DFT results

Task: estimate the r2SCAN result for La2Pd (Pnma).
Answer: mean Bader basin volume (La) 26.9 Å³ and mean Bader basin volume (Pd) 33.9 Å³

Task: estimate the r2SCAN result for Cu3 Ga1 Sr4 (Pmm2, No. 25).
Answer: permittivity at 633 nm (ε1) -5.5 and permittivity at 633 nm (ε2) 8.9

Q: What does r²SCAN+rVV10 give for Sb3TeCl7 (Cm)?
A: The field gradient Vzz (Te) is 14.7 ×10²¹ V/m² and the field gradient's asymmetry (Te) is 0.45.

Task: estimate the r²SCAN+rVV10 result for C5H6AgNO3 (P21).
Answer: energy above hull 190 meV/atom, cohesive energy 4.76 eV/atom and density 2.61 g/cm³